| Compound | Method | Result |
|---|---|---|
| Ccce AuSn4(010) on Fm-3m Al(100) | r2SCAN+rVV10 | work of separation (WoS) 1.50 J/m2; shortest nearest-neighbour distance across the interface 2.62 Å; contact potential difference Φ(AuSn$_{4}$) − Φ(Al) -0.15 eV |
| Au (001) bonded to MoN (10$\bar{1}$1) | r2SCAN+rVV10 | interfacial cleavage energy 2.41 J/m2; interfacial work of adhesion (bounded above by 2γ of the metal) 2.41 J/m2; contact angle (CA) 43.4 degrees; equilibrium interface separation d$_{eq}$ 2.15 Å |